According to DFT-r2SCAN, corundum-type Rh2O3 has a frequency of the lowest-lying optical mode of 200 cm-1 and a Reststrahlen band width (Re ε < 0) within 770–1250 cm⁻¹ of 0 cm-1.